Computed values

compound	space group	method	remark	result
MnFe$_{4}$Ga	No. 2	DFT (r2SCAN)	-	maximum magnetic moment on an individual atom 3.44 μB; volume magnetization μ$_{0M}$ 2.16 T; Fermi-level spin polarization magnitude 41 %; energy of the lowest non-ferromagnetic order relative to the ferromagnetic state 58 meV per magnetic atom
Ba(O2)3	C2/c	DFT (r2SCAN)	-	maximum magnetic moment on an individual atom 0.47 μB; volume magnetization μ$_{0M}$ 0.41 T; energy of the lowest non-ferromagnetic order relative to the ferromagnetic state 2 meV per magnetic atom
Nd$_{2}$Mn$_{2}$AlGeSi$_{2}$	No. 38	DFT (r2SCAN)	4f moments left out	maximum magnetic moment on an individual atom 3.60 μB; volume magnetization μ$_{0M}$ 0.00 T; Fermi-level spin polarization magnitude 0.00 %; energy of the lowest non-ferromagnetic order relative to the ferromagnetic state -57 meV per magnetic atom
Zr$_{24}$RuW$_{7}$N$_{48}$	No. 8	DFT (r2SCAN)	the magnetic order is undecided	maximum magnetic moment on an individual atom 0.74 μB; volume magnetization μ$_{0M}$ 0.02 T; energy of the lowest non-ferromagnetic order relative to the ferromagnetic state -1 meV per magnetic atom
NiTaO$_{4}$	No. 109	r2SCAN+U	-	maximum magnetic moment on an individual atom 1.17 μB; volume magnetization μ$_{0M}$ 0.18 T; energy of the lowest non-ferromagnetic order relative to the ferromagnetic state 38 meV per magnetic atom
Ni$_{2}$TiTe$_{3}$	No. 11	r2SCAN+rVV10	the magnetic order is undecided	maximum magnetic moment on an individual atom 0.29 μB; energy of the lowest non-ferromagnetic order relative to the ferromagnetic state -1.1 meV per magnetic atom
SrLa$_{3}$Ni$_{2}$O$_{8}$	No. 38	r2SCAN+U	the magnetic order is undecided	maximum magnetic moment on an individual atom 1.53 μB; volume magnetization μ$_{0M}$ 0.19 T; energy of the lowest non-ferromagnetic order relative to the ferromagnetic state 0.0 meV per magnetic atom
Mg$_{2}$In$_{3}$CrS$_{8}$	No. 166	DFT (r2SCAN)	-	maximum magnetic moment on an individual atom 2.82 μB; volume magnetization μ$_{0M}$ 0.00 T; energy of the lowest non-ferromagnetic order relative to the ferromagnetic state -5 meV per magnetic atom
La$_{2}$Y	No. 63	DFT (r2SCAN)	-	maximum magnetic moment on an individual atom 0.10 μB; volume magnetization μ$_{0M}$ 0.00 T; Fermi-level spin polarization magnitude 0.00 %; energy of the lowest non-ferromagnetic order relative to the ferromagnetic state -6 meV per magnetic atom
Gd$_{11}$YAl$_{20}$O$_{48}$	No. 22	DFT (r2SCAN)	the magnetic order is undecided	maximum magnetic moment on an individual atom 6.87 μB; volume magnetization μ$_{0M}$ 0.09 T; energy of the lowest non-ferromagnetic order relative to the ferromagnetic state -1 meV per magnetic atom
YScZn	No. 129	r2SCAN+rVV10	-	maximum magnetic moment on an individual atom 0.34 μB; volume magnetization μ$_{0M}$ 0.07 T; Fermi-level spin polarization magnitude 7 %; energy of the lowest non-ferromagnetic order relative to the ferromagnetic state 5 meV per magnetic atom
NiFe2SiO6	C2/m	r2SCAN+U	-	maximum magnetic moment on an individual atom 3.97 μB; volume magnetization μ$_{0M}$ 0.00 T; energy of the lowest non-ferromagnetic order relative to the ferromagnetic state -110 meV per magnetic atom
CoSn$_{2}$O$_{6}$	No. 18	r2SCAN+U+rVV10	-	maximum magnetic moment on an individual atom 0.99 μB; volume magnetization μ$_{0M}$ 0.00 T; energy of the lowest non-ferromagnetic order relative to the ferromagnetic state -24 meV per magnetic atom
Co$_{2}$HfSnO$_{6}$	No. 32	r2SCAN+U+rVV10	-	maximum magnetic moment on an individual atom 2.60 μB; volume magnetization μ$_{0M}$ 0.00 T; energy of the lowest non-ferromagnetic order relative to the ferromagnetic state -11 meV per magnetic atom
AlTiN	P63/mmc	DFT (r2SCAN)	the magnetic order is undecided	maximum magnetic moment on an individual atom 0.22 μB; volume magnetization μ$_{0M}$ 0.13 T; Fermi-level spin polarization magnitude 25 %; energy of the lowest non-ferromagnetic order relative to the ferromagnetic state 3 meV per magnetic atom
Co2FeRuS5	Cm	r2SCAN+rVV10	-	maximum magnetic moment on an individual atom 3.06 μB; volume magnetization μ$_{0M}$ 0.00 T; Fermi-level spin polarization magnitude 0.00 %; energy of the lowest non-ferromagnetic order relative to the ferromagnetic state -198 meV per magnetic atom